Computed values

With r²SCAN, we obtain for Na3BeAlSi2O8 (space group P21212) a unit cell volume of 357.6 Å³, a number of formula units Z of 2 and a volume per atom of 11.92 Å³. Calculations on MgPo (space group R-3m) with r²SCAN+rVV10 yield a unit cell volume (hexagonal axes, 18 atoms) of 512.1 Å³.